Simulation summary

perovskite CdVO3 by MACE-MPA-0 (machine-learned potential) => unit cell volume (20 atoms) 224.7 Å³
W3SeO12 (R-3) by GGA-PBEsol => conventional cell volume (hexagonal axes, Z = 3) 577.6 Å³, volume per atom 12.03 Å³
Ca2LaMg3 intermetallic (P4/mmm, #123) by r²SCAN => unit cell volume (Z = 1) 189.1 Å³, volume per atom 31.52 Å³
fcc Au by RPBE => unit-cell volume 75.16 Å³, number of atoms in the cell 4
A-Gd2O3 by r²SCAN => unit cell volume 70.99 Å³, number of atoms in the cell 5
WZ AlAs by PET-OMat-S (machine-learned potential) => unit cell volume 94.22 Å³, number of formula units Z 2, volume per atom 23.55 Å³
ZrWC (zirconium tungsten carbide) (P3m1, #156) by GGA-PBEsol => unit-cell volume 42.40 Å³, number of atoms in the cell 3
Ba2GaTaO6 (barium gallium tantalum oxide) (Fm-3m, #225) by LDA => unit cell volume 509.2 Å³, number of formula units Z 4
Ti2Ge2O7 (C2/m, #12) by MACE-MPA-0 (machine-learned potential) (remark: doubtful: it relaxed to a cell whose proportions differ from the given one's by over 8%) => conventional cell volume (22 atoms) 268.2 Å³
Ca(IO3)2 (C2/c, #15) by r²SCAN => unit cell volume 584.6 Å³, number of atoms in the cell 36
HgCdTe2 (mercury cadmium telluride) (Cm, #8) by r2SCAN-L => unit cell volume 575.3 Å³, number of atoms in the cell 16
Bi2VAlO6 (bismuth vanadium aluminum oxide) (P4/mmm, #123) by GGA-PBEsol => unit cell volume (10 atoms) 110.9 Å³
Li5V12O30 (lithium vanadium oxide) (P2/m, #10) by r²SCAN => volume of the unit cell (47 atoms) 530.2 Å³, volume per atom 11.28 Å³
KGdS2 (potassium gadolinium sulfide) (R-3m, #166) by GGA-PBEsol => unit cell volume (hexagonal axes) 307.1 Å³, number of formula units Z 3
TiMoAlN (titanium molybdenum aluminum nitride) (P-6m2, #187) by PET-MAD-S 1.6 (machine-learned potential) => unit cell volume 104.5 Å³, number of formula units Z 2
Sc2MnNi (P4/mmm) by HSE06 (remark: doubtful) => cell volume V (Z = 1) 73.59 Å³, volume per atom 18.40 Å³